{"formula": "Fe2Pd", "sg": "Fd-3m", "xc": "PBEsol+SOC", "magnetic moment per formula unit [μB]": 4.87}
{"formula": "Ni5Zn8", "sg": "I-43m, no. 217", "xc": "DFT (r2SCAN)", "total magnetization per formula unit [Bohr magnetons]": 0.00}
{"formula": "FeSi", "sg": "Fm-3m, no. 225", "xc": "DFT-PBEsol", "remark": "not the ground state", "total magnetic moment [μB/formula unit]": 1.14}
{"formula": "wurtzite BP", "xc": "DFT (r2SCAN)", "net magnetisation [μB per formula unit]": 0.00}
{"formula": "BiNbO4", "sg": "P2/c, no. 13", "xc": "r2SCAN+rVV10", "net moment [μB/formula unit]": 0.00}
{"formula": "RbBiO2", "sg": "C2/c, no. 15", "xc": "DFT (r2SCAN)", "total spin moment [μB per formula unit]": 0.00}
{"formula": "MnFe2Ni5", "sg": "Cmmm, no. 65", "xc": "vdW-DF-C09", "remark": "another spin order may be lower", "magnetic moment [μB/formula unit]": 10.90}
{"formula": "Na4GeO3(O2)", "sg": "P-1, no. 2", "xc": "DFT (r2SCAN)", "total magnetization per formula unit [Bohr magnetons]": 0.00}
{"formula": "1T-ZrS2", "sg": "P-3m1", "xc": "DFT (r2SCAN)", "total spin moment [μB per formula unit]": 0.00}
{"formula": "HoBiSe", "sg": "P4/nmm, no. 129", "xc": "DFT (r2SCAN)", "remark": "4f moments left out", "magnetic moment [μB per formula unit]": 0.00}
{"formula": "Sr4Sn3O10", "sg": "I4/mmm, no. 139", "xc": "DFT (r2SCAN)", "magnetic moment [μB/formula unit]": 0.00}
{"formula": "CaCoIr2B2", "sg": "Cmmm, no. 65", "xc": "DFT (r2SCAN)", "total magnetic moment per formula unit [μB]": 0.00}
{"formula": "Al2Te4O11", "sg": "P21/c", "xc": "r2SCAN+D4", "magnetic moment per formula unit [μB]": 0.00}
{"formula": "HgSn(BO3)2", "sg": "R-3, no. 148", "xc": "r2SCAN+rVV10", "net moment [μB/formula unit]": 0.00}
{"formula": "OsNbO4", "sg": "Pnc2, no. 30", "xc": "DFT (r2SCAN)", "total spin moment per formula unit [μB]": 0.00}
{"formula": "ZrPt2Cu", "sg": "P4/mmm, no. 123", "xc": "DFT (r2SCAN)", "total spin moment per formula unit [μB]": 0.00}
{"formula": "ullmannite-type PdSbS", "xc": "DFT (r2SCAN)", "total spin moment [μB per formula unit]": 0.00}
{"formula": "RuO2", "sg": "P42/mnm, no. 136", "xc": "rVV10", "magnetic moment [μB/formula unit]": 0.00}
{"formula": "Ba3Cr2S6", "sg": "I4/mmm, no. 139", "xc": "PBEsol+SOC", "remark": "another spin order may be lower", "total magnetization per formula unit [Bohr magnetons]": 6.00}
{"formula": "RbTi3N4", "sg": "P21/m", "xc": "DFT (r2SCAN)", "net moment per formula unit [μB]": 0.00}
{"formula": "Hf2NbO6", "sg": "P63/mmc, no. 194", "xc": "DFT (r2SCAN)", "remark": "the magnetic order is undecided", "total spin moment per formula unit [μB]": 1.00}
{"formula": "Na4Pd3IrO8", "sg": "C2/m, no. 12", "xc": "DFT (r2SCAN)", "total magnetic moment [μB per formula unit]": 1.00}
{"formula": "P2SI4", "sg": "Fdd2", "xc": "DFT (r2SCAN)", "magnetic moment [μB per formula unit]": 0.00}
{"formula": "NaLa2SbO6", "sg": "R-3", "xc": "r2SCANh", "magnetic moment [μB per formula unit]": 0.00}